Simulation summary

| Crystal | Symmetry | Functional | Unit cell volume [Å³] | Number of formula units Z |
|---|---|---|---|---|
| C12H8MnN10 | P-1, #2 | r2SCAN+rVV10 | 350.0 | 1 |
| Ge3 Sn1 | P3m1, #156 | PET-MAD-S 1.6 (machine-learned potential) | 104.5 | 1 |